First-principles data

r²SCAN predicts that La4YMg [P4/mmm] has a volume magnetization μ0M of 0.013 T and a spin polarization at the Fermi level of 19 %. r2SCAN+U+rVV10 predicts that Fe(SO4)2 [C2/m] has a volume magnetization μ0M of 0.53 T and a spin polarization at the Fermi level of -100 %. r2SCAN+rVV10 predicts that Tl2PuCl6 [No. 12] has a volume magnetization μ0M of 0.18 T.